DFT results

## TiRuTeO7 in P2_12_12, orthorhombic
r²SCAN+rVV10 results
conventional cell volume: 431.6 Å³
number of atoms in the cell: 40

## K2CaTa2O7 in I4/mmm, tetragonal
r2SCAN meta-GGA results
conventional cell volume (Z = 2): 339.4 Å³
volume per atom: 14.14 Å³

## K3NaTeSeO8 in P3m1
GGA-PBEsol results
conventional cell volume (Z = 1): 234.1 Å³

## PtNbS2Se2 in P3m1, trigonal
GFN1-xTB (tight binding) results
remark: doubtful: it relaxed to a cell whose proportions differ from the given one's by over 8%
conventional cell volume: 94.61 Å³
number of formula units Z: 1

## tetradymite-type Bi2Te2Se in R-3m
GFN1-xTB (tight binding) results
conventional cell volume (hexagonal axes, Z = 3): 426.7 Å³

## 2H-NbS2 in P6_3/mmc, hexagonal
r²SCAN+D3(BJ) results
conventional cell volume: 115.0 Å³
number of formula units Z: 2
volume per atom: 19.16 Å³

## Cu3Al5 in F-43m
r2SCAN meta-GGA results
conventional cell volume (96 atoms): 1498 Å³
volume per atom: 15.60 Å³

## PbZnSe2 in P63mc
PET-MAD-S 1.6 (machine-learned potential) results
conventional cell volume: 241.9 Å³
number of formula units Z: 2

## TaNbC2 in P3m1, trigonal
GGA-PBE results
conventional cell volume: 158.7 Å³
number of formula units Z: 3

## Ti4FePb2 in I4/mcm
GGA-PBE results
conventional cell volume (Z = 4): 555.0 Å³

## Hf4NbWN6 in Amm2
r2SCAN meta-GGA results
conventional cell volume (Z = 2): 267.8 Å³

## SnGeSi2O8 in P1, triclinic
GGA-PBEsol results
conventional cell volume: 185.4 Å³
number of formula units Z: 1

## SiC in C2/m, monoclinic
GGA-PBEsol results
conventional cell volume: 171.8 Å³
number of formula units Z: 8

## Pt2I3Cl in P2_1/c, monoclinic
r²SCAN+rVV10 results
conventional cell volume: 719.8 Å³
number of atoms in the cell: 24
volume per atom: 29.99 Å³

## CuN3 in I41/a
r²SCAN+D3 results
conventional cell volume: 376.3 Å³
number of atoms in the cell: 32
volume per atom: 11.76 Å³

## Pb2BiTaO6 in P4/mmm, tetragonal
PBEsol+U results
conventional cell volume: 150.0 Å³
number of atoms in the cell: 10

## W2MoS6 in Cm
PBE+D3(BJ) results
conventional cell volume: 311.3 Å³
number of formula units Z: 2
volume per atom: 17.29 Å³

## Sn2SH2 in C2/m, monoclinic
rev-vdW-DF2 results
conventional cell volume: 377.6 Å³
number of formula units Z: 4
volume per atom: 18.88 Å³

## KLaPuCl6 in P-31c, trigonal
r²SCAN+rVV10 results
conventional cell volume: 590.9 Å³
number of atoms in the cell: 18

## NiAs-type NiBi
PET-OMAD-S (machine-learned potential) results
conventional cell volume (Z = 2): 75.46 Å³
volume per atom: 18.87 Å³

## Cd6TeS4Se in Cm
SevenNet-0 (machine-learned potential) results
conventional cell volume: 678.5 Å³
number of atoms in the cell: 24

## delafossite CuCoO2
r²SCAN+U results
conventional cell volume (hexagonal axes, 12 atoms): 118.1 Å³

## Li5Y3 in Amm2, orthorhombic
HSE06 hybrid DFT results
remark: doubtful
conventional cell volume: 408.3 Å³
number of atoms in the cell: 16
volume per atom: 25.52 Å³

## BaSrO2 in Fd-3m
HSE06 hybrid DFT results
conventional cell volume: 1220 Å³
number of formula units Z: 16
volume per atom: 19.06 Å³

## Cu4Ga in I-42m
BEEF-vdW results
conventional cell volume (Z = 2): 147.3 Å³
volume per atom: 14.73 Å³

## GaVC2 in R3m, rhombohedral
r²SCAN+rVV10 results
conventional cell volume (hexagonal axes): 143.1 Å³
number of formula units Z: 3
volume per atom: 11.92 Å³

## Hf2NbC3 in P-3m1, trigonal
HSE06 hybrid DFT results
conventional cell volume: 71.71 Å³
number of atoms in the cell: 6

## SrTa2O6 in P4/mmm, tetragonal
HSE06 hybrid DFT results
conventional cell volume (Z = 1): 122.7 Å³

## HgAlO2 in R-3m, rhombohedral
GGA-PBEsol results
conventional cell volume (hexagonal axes): 138.9 Å³
number of formula units Z: 3

## cristobalite-type PNO in I2_12_12_1, orthorhombic
HSE06 hybrid DFT results
conventional cell volume (Z = 4): 152.0 Å³

## Sr4Ir2Cd3In in Cm, monoclinic
HSE06 hybrid DFT results
conventional cell volume: 581.0 Å³
number of atoms in the cell: 20

## MgNbN2 in P63/mmc
r2SCAN meta-GGA results
conventional cell volume (8 atoms): 83.04 Å³